Computed values

We ran r²SCAN on BaSn₄(PO₄)₆ (space group R3̄) and found that its F_vib including zero-point energy at 50 K is 92 meV per atom, its F_vib including zero-point energy at 100 K is 90 meV per atom, its F_vib including zero-point energy at 200 K is 82 meV per atom, its F_vib including zero-point energy at 298 K is 68 meV per atom, its F_vib including zero-point energy at 600 K is -7 meV per atom and its F_vib including zero-point energy at 1000 K is -158 meV per atom.
When La2O2Se (space group P63/mmc) is calculated with r²SCAN, the F_vib including zero-point energy at 50 K is 40 meV per atom, the F_vib including zero-point energy at 100 K is 37 meV per atom, the F_vib including zero-point energy at 200 K is 21 meV per atom, the F_vib including zero-point energy at 298 K is -5 meV per atom, the F_vib including zero-point energy at 600 K is -125 meV per atom and the F_vib including zero-point energy at 1000 K is -343 meV per atom.
We ran r²SCAN on tetragonal Mn3Ge (space group I4/mmm) and found that its F_vib including zero-point energy at 50 K is 37 meV per atom, its F_vib including zero-point energy at 100 K is 35 meV per atom, its F_vib including zero-point energy at 200 K is 21 meV per atom, its F_vib including zero-point energy at 298 K is -3 meV per atom, its F_vib including zero-point energy at 600 K is -120 meV per atom and its F_vib including zero-point energy at 1000 K is -334 meV per atom.
We ran r²SCAN on Cu₂Ge₃O₈ (space group C2/m) and found that its F_vib including zero-point energy at 50 K is 74 meV per atom, its F_vib including zero-point energy at 100 K is 73 meV per atom, its F_vib including zero-point energy at 200 K is 67 meV per atom, its F_vib including zero-point energy at 298 K is 53 meV per atom, its F_vib including zero-point energy at 600 K is -22 meV per atom and its F_vib including zero-point energy at 1000 K is -177 meV per atom.
When Li2CeN2 (space group P-3m1) is calculated with r²SCAN, the F_vib including zero-point energy at 50 K is 62 meV per atom, the F_vib including zero-point energy at 100 K is 61 meV per atom, the F_vib including zero-point energy at 200 K is 53 meV per atom, the F_vib including zero-point energy at 298 K is 37 meV per atom, the F_vib including zero-point energy at 600 K is -48 meV per atom and the F_vib including zero-point energy at 1000 K is -218 meV per atom.
We ran r2SCAN+U on Sr₃AcFe₂O₈ (space group Amm2) and found that its F_vib including zero-point energy at 50 K is 51 meV per atom, its F_vib including zero-point energy at 100 K is 49 meV per atom, its F_vib including zero-point energy at 200 K is 37 meV per atom, its F_vib including zero-point energy at 298 K is 17 meV per atom, its F_vib including zero-point energy at 600 K is -85 meV per atom and its F_vib including zero-point energy at 1000 K is -278 meV per atom.
We ran r²SCAN on RbCuO₂ (space group Cmcm) and found that its F_vib including zero-point energy at 50 K is 56 meV per atom, its F_vib including zero-point energy at 100 K is 52 meV per atom, its F_vib including zero-point energy at 200 K is 36 meV per atom, its F_vib including zero-point energy at 298 K is 12 meV per atom, its F_vib including zero-point energy at 600 K is -99 meV per atom and its F_vib including zero-point energy at 1000 K is -303 meV per atom.
We ran r²SCAN on SrZr(PO₄)₂ (space group P1̄) and found that its F_vib including zero-point energy at 50 K is 88 meV per atom, its F_vib including zero-point energy at 100 K is 86 meV per atom, its F_vib including zero-point energy at 200 K is 78 meV per atom, its F_vib including zero-point energy at 298 K is 63 meV per atom, its F_vib including zero-point energy at 600 K is -15 meV per atom and its F_vib including zero-point energy at 1000 K is -170 meV per atom.
When LiErS2 (space group R-3m) is calculated with r²SCAN, the F_vib including zero-point energy at 50 K is 35 meV per atom, the F_vib including zero-point energy at 100 K is 32 meV per atom, the F_vib including zero-point energy at 200 K is 16 meV per atom, the F_vib including zero-point energy at 298 K is -10 meV per atom, the F_vib including zero-point energy at 600 K is -134 meV per atom and the F_vib including zero-point energy at 1000 K is -357 meV per atom.
When Ca₂NBr (space group R3̄m) is calculated with r²SCAN, the F_vib including zero-point energy at 50 K is 41 meV per atom, the F_vib including zero-point energy at 100 K is 38 meV per atom, the F_vib including zero-point energy at 200 K is 23 meV per atom, the F_vib including zero-point energy at 298 K is -2 meV per atom, the F_vib including zero-point energy at 600 K is -118 meV per atom and the F_vib including zero-point energy at 1000 K is -331 meV per atom.
We ran r²SCAN on KCd(CO₃)F (space group P6̄c2) and found that its F_vib including zero-point energy at 50 K is 77 meV per atom, its F_vib including zero-point energy at 100 K is 74 meV per atom, its F_vib including zero-point energy at 200 K is 59 meV per atom, its F_vib including zero-point energy at 298 K is 36 meV per atom, its F_vib including zero-point energy at 600 K is -69 meV per atom and its F_vib including zero-point energy at 1000 K is -260 meV per atom.
When Co13Pt3 (space group P-6m2) is calculated with r²SCAN, the F_vib including zero-point energy at 50 K is 32 meV per atom, the F_vib including zero-point energy at 100 K is 29 meV per atom, the F_vib including zero-point energy at 200 K is 12 meV per atom, the F_vib including zero-point energy at 298 K is -16 meV per atom, the F_vib including zero-point energy at 600 K is -145 meV per atom and the F_vib including zero-point energy at 1000 K is -376 meV per atom.
When BaSr₂CaSb₂O (space group I4mm) is calculated with r2SCAN+rVV10, the F_vib including zero-point energy at 50 K is 25 meV per atom, the F_vib including zero-point energy at 100 K is 19 meV per atom, the F_vib including zero-point energy at 200 K is -6 meV per atom, the F_vib including zero-point energy at 298 K is -42 meV per atom, the F_vib including zero-point energy at 600 K is -195 meV per atom and the F_vib including zero-point energy at 1000 K is -458 meV per atom.
When PdS2O6F2 (space group P-3) is calculated with r2SCAN+rVV10, the F_vib including zero-point energy at 50 K is 90 meV per atom, the F_vib including zero-point energy at 100 K is 87 meV per atom, the F_vib including zero-point energy at 200 K is 76 meV per atom, the F_vib including zero-point energy at 298 K is 59 meV per atom, the F_vib including zero-point energy at 600 K is -27 meV per atom and the F_vib including zero-point energy at 1000 K is -191 meV per atom.
We ran r²SCAN on RbScCr₂O₈ (space group C2/m) and found that its F_vib including zero-point energy at 50 K is 72 meV per atom, its F_vib including zero-point energy at 100 K is 69 meV per atom, its F_vib including zero-point energy at 200 K is 55 meV per atom, its F_vib including zero-point energy at 298 K is 34 meV per atom, its F_vib including zero-point energy at 600 K is -65 meV per atom and its F_vib including zero-point energy at 1000 K is -250 meV per atom.
When RbNdP₄O₁₂ (space group C2/c) is calculated with r²SCAN, the F_vib including zero-point energy at 50 K is 93 meV per atom, the F_vib including zero-point energy at 100 K is 91 meV per atom, the F_vib including zero-point energy at 200 K is 82 meV per atom, the F_vib including zero-point energy at 298 K is 66 meV per atom, the F_vib including zero-point energy at 600 K is -13 meV per atom and the F_vib including zero-point energy at 1000 K is -169 meV per atom.
We ran r2SCAN+U on CoSb₂O₄ (space group P4₂/m) and found that its F_vib including zero-point energy at 50 K is 58 meV per atom, its F_vib including zero-point energy at 100 K is 55 meV per atom, its F_vib including zero-point energy at 200 K is 42 meV per atom, its F_vib including zero-point energy at 298 K is 21 meV per atom, its F_vib including zero-point energy at 600 K is -80 meV per atom and its F_vib including zero-point energy at 1000 K is -272 meV per atom.
We ran r2SCAN+rVV10 on AgZn₂GaTe₄ (space group I4̄2m) and found that its F_vib including zero-point energy at 50 K is 21 meV per atom, its F_vib including zero-point energy at 100 K is 15 meV per atom, its F_vib including zero-point energy at 200 K is -13 meV per atom, its F_vib including zero-point energy at 298 K is -51 meV per atom, its F_vib including zero-point energy at 600 K is -214 meV per atom and its F_vib including zero-point energy at 1000 K is -489 meV per atom.
When Sn₃IrS₈ (space group C2/m) is calculated with r2SCAN+rVV10, the F_vib including zero-point energy at 50 K is 40 meV per atom, the F_vib including zero-point energy at 100 K is 37 meV per atom, the F_vib including zero-point energy at 200 K is 22 meV per atom, the F_vib including zero-point energy at 298 K is -3 meV per atom, the F_vib including zero-point energy at 600 K is -121 meV per atom and the F_vib including zero-point energy at 1000 K is -336 meV per atom.
When Heusler MgNi₂Sn is calculated with r²SCAN, the F_vib including zero-point energy at 50 K is 31 meV per atom, the F_vib including zero-point energy at 100 K is 27 meV per atom, the F_vib including zero-point energy at 200 K is 9 meV per atom, the F_vib including zero-point energy at 298 K is -21 meV per atom, the F_vib including zero-point energy at 600 K is -155 meV per atom and the F_vib including zero-point energy at 1000 K is -391 meV per atom.
When Ba₂CaCu₂ZnO₆ (space group P4/mmm) is calculated with r²SCAN, the F_vib including zero-point energy at 50 K is 49 meV per atom, the F_vib including zero-point energy at 100 K is 46 meV per atom, the F_vib including zero-point energy at 200 K is 33 meV per atom, the F_vib including zero-point energy at 298 K is 10 meV per atom, the F_vib including zero-point energy at 600 K is -100 meV per atom and the F_vib including zero-point energy at 1000 K is -302 meV per atom.
We ran r2SCAN+rVV10 on InGeSe₃ (space group P3̄1m) and found that its F_vib including zero-point energy at 50 K is 27 meV per atom, its F_vib including zero-point energy at 100 K is 21 meV per atom, its F_vib including zero-point energy at 200 K is -2 meV per atom, its F_vib including zero-point energy at 298 K is -36 meV per atom, its F_vib including zero-point energy at 600 K is -183 meV per atom and its F_vib including zero-point energy at 1000 K is -439 meV per atom.
When ZrVSi2O7 (space group C2) is calculated with r2SCAN+U, the F_vib including zero-point energy at 50 K is 87 meV per atom, the F_vib including zero-point energy at 100 K is 86 meV per atom, the F_vib including zero-point energy at 200 K is 79 meV per atom, the F_vib including zero-point energy at 298 K is 66 meV per atom, the F_vib including zero-point energy at 600 K is -5 meV per atom and the F_vib including zero-point energy at 1000 K is -152 meV per atom.
We ran r²SCAN on MgGaSb (space group Pnma) and found that its F_vib including zero-point energy at 50 K is 20 meV per atom, its F_vib including zero-point energy at 100 K is 13 meV per atom, its F_vib including zero-point energy at 200 K is -15 meV per atom, its F_vib including zero-point energy at 298 K is -55 meV per atom, its F_vib including zero-point energy at 600 K is -221 meV per atom and its F_vib including zero-point energy at 1000 K is -501 meV per atom.
When MgIrF₆ (space group R3̄) is calculated with r²SCAN, the F_vib including zero-point energy at 50 K is 56 meV per atom, the F_vib including zero-point energy at 100 K is 54 meV per atom, the F_vib including zero-point energy at 200 K is 43 meV per atom, the F_vib including zero-point energy at 298 K is 23 meV per atom, the F_vib including zero-point energy at 600 K is -74 meV per atom and the F_vib including zero-point energy at 1000 K is -261 meV per atom.
We ran r²SCAN on ε-Fe2N (space group P-31m) and found that its F_vib including zero-point energy at 50 K is 54 meV per atom, its F_vib including zero-point energy at 100 K is 52 meV per atom, its F_vib including zero-point energy at 200 K is 41 meV per atom, its F_vib including zero-point energy at 298 K is 22 meV per atom, its F_vib including zero-point energy at 600 K is -76 meV per atom and its F_vib including zero-point energy at 1000 K is -263 meV per atom.
When Ba2SmMoO6 (space group P-1) is calculated with r2SCAN+U, the F_vib including zero-point energy at 50 K is 50 meV per atom, the F_vib including zero-point energy at 100 K is 47 meV per atom, the F_vib including zero-point energy at 200 K is 32 meV per atom, the F_vib including zero-point energy at 298 K is 8 meV per atom, the F_vib including zero-point energy at 600 K is -103 meV per atom and the F_vib including zero-point energy at 1000 K is -308 meV per atom.
We ran r²SCAN on Ti₂Ni₂GaBi (space group I4̄2d) and found that its F_vib including zero-point energy at 50 K is 35 meV per atom, its F_vib including zero-point energy at 100 K is 33 meV per atom, its F_vib including zero-point energy at 200 K is 17 meV per atom, its F_vib including zero-point energy at 298 K is -9 meV per atom, its F_vib including zero-point energy at 600 K is -130 meV per atom and its F_vib including zero-point energy at 1000 K is -351 meV per atom.
We ran r²SCAN on Na₂TiOS₂ (space group P2₁/c) and found that its F_vib including zero-point energy at 50 K is 45 meV per atom, its F_vib including zero-point energy at 100 K is 42 meV per atom, its F_vib including zero-point energy at 200 K is 26 meV per atom, its F_vib including zero-point energy at 298 K is 1 meV per atom, its F_vib including zero-point energy at 600 K is -115 meV per atom and its F_vib including zero-point energy at 1000 K is -328 meV per atom.
When Yb₂O₂S (space group P3̄m1) is calculated with r²SCAN, the F_vib including zero-point energy at 50 K is 49 meV per atom, the F_vib including zero-point energy at 100 K is 47 meV per atom, the F_vib including zero-point energy at 200 K is 34 meV per atom, the F_vib including zero-point energy at 298 K is 12 meV per atom, the F_vib including zero-point energy at 600 K is -94 meV per atom and the F_vib including zero-point energy at 1000 K is -292 meV per atom.
We ran r²SCAN on Na₂SnTeO₆ (space group P2₁/c) and found that its F_vib including zero-point energy at 50 K is 66 meV per atom, its F_vib including zero-point energy at 100 K is 64 meV per atom, its F_vib including zero-point energy at 200 K is 56 meV per atom, its F_vib including zero-point energy at 298 K is 40 meV per atom, its F_vib including zero-point energy at 600 K is -46 meV per atom and its F_vib including zero-point energy at 1000 K is -215 meV per atom.
We ran r²SCAN on NH₄B₃O₅ (space group C2/c) and found that its F_vib including zero-point energy at 50 K is 188 meV per atom, its F_vib including zero-point energy at 100 K is 188 meV per atom, its F_vib including zero-point energy at 200 K is 184 meV per atom, its F_vib including zero-point energy at 298 K is 177 meV per atom, its F_vib including zero-point energy at 600 K is 134 meV per atom and its F_vib including zero-point energy at 1000 K is 38 meV per atom.